Simulation summary

| crystal | space group | method | linear specific heat coefficient γ [mJ/(mol K²)] |
|---|---|---|---|
| CoRh2Se2S2 | Imma | PBEsol+DMFT | 13.587 |